DFT results

Crystal & Symmetry & Functional & Bulk modulus [GPa] \\
\hline
NbAu$_3$ & No. 59 & hybrid DFT (HSE06) & 186 \\
Fe$_7$TaO$_{12}$ & No. 9 & DFT (r2SCAN) & 187 \\
Mg$_3$Si$_2$O$_5$(OH)$_4$ & No. 157 & r2SCAN+rVV10 & 79 \\
paraelectric SbSI & Pnma & DFT (LDA) & 26 \\